Computed values

* CoNb4S8 in #194: r²SCAN incompressibility 76 GPa
* RbAuBr4 in #14: r2SCAN+rVV10 and r2SCAN ν of the strongest IR band 246 cm-1, intensity of the strongest IR band 46.1 km/mol, sum of infrared (IR) band intensities 170 km/mol, frequency of the highest polar LO mode 251 cm-1
* β-Ag2Te in P21/c: r²SCAN 1D u_rms(Ag) at 298 K 0.161 angstrom, 1D u_rms(Te) at 298 K 0.121 angstrom
* SiB3 in #74: r²SCAN incompressibility 163 GPa
* amorphous C–H (65 at.% C and 35 at.% H, 1.858 g/cm3): r2SCAN+rVV10 (remark: a learned potential made the glass) pressure P 4.2 GPa
* Na3Si3N5 in #2: r²SCAN computed smallest direct band-gap energy Eg,dir 3.75 eV
* Sr2Ag3Ga5 in #115: r²SCAN interband imaginary permittivity ε″ at 3 eV 12, interband imaginary permittivity ε″ at 5 eV 5.3
* Sr3YZn4 in #123: r²SCAN Sr 4d projected DOS at the Fermi level (states/eV per Sr atom) 0.68, Y 4d projected DOS at the Fermi level (states/eV per Y atom) 1.04, Zn 3d projected DOS at the Fermi level (states/eV per Zn atom) 0.007
* amorphous O0.6Ga0.4, holes trapped by the film itself, mean over sites: HSE (remark: this method failed its lab check; a learned potential made the glass) (2+/1+) level relative to the valence band maximum 1.37 eV, (2+/1+) level's depth below the conduction band minimum 2.38 eV, (1+/0) level relative to the valence band maximum 0.84 eV, donor ionization energy (1+/0) 2.91 eV, (2+/0) level relative to the valence band maximum 1.11 eV, (2+/0) level's depth below the conduction band minimum 2.64 eV
* Sr2Pt2Al in #152: r²SCAN formation energy -0.95 eV atom⁻¹
* Ti6CO2 in P-31m: r²SCAN formation energy -1.54 eV atom⁻¹
* HfNbFeC in #107: r²SCAN formation energy -0.43 eV atom⁻¹
* Sc5Cu5O13 in #1, Y(Sc) (site 3 of 5), 20% Y: r2SCAN+D3(BJ)-ATM computed largest spacing between adjacent energy levels near the Fermi level 1.752 eV, computed HOMO-LUMO gap 0.088 eV
* Ga4PAs3 in P-4m2: r²SCAN lowest optical phonon frequency at Γ (imaginary shown as negative) 73.16 cm-1, directionally averaged lattice thermal conductivity κL at room temperature 36.35 W/(m K), basal-plane (⊥ c) lattice thermal conductivity at room temperature 38.56 W/(m K), lattice thermal conductivity in the c direction at room temperature 31.94 W/(m K), lattice thermal conductivity (κxx + κyy + κzz)/3 at room temperature with one isotope per element 37.17 W/(m K)
* ScSi/CdS (000-1) Schottky junction: r²SCAN interfacial energy σ -1.27 J m-2
* Cd3BeSe4 in P-43m, Se on Cd's site: r2SCAN+rVV10 with HSE06 band edges (2+/1+) level relative to the valence band maximum 0.22 eV, (2+/1+) level's depth below the conduction band minimum 1.90 eV, (1+/0) level relative to the valence band maximum 0.58 eV, donor ionization energy (1+/0) 1.54 eV, (0/2−) level relative to the valence band maximum 1.65 eV, (0/2−) level's depth below the conduction band minimum 0.47 eV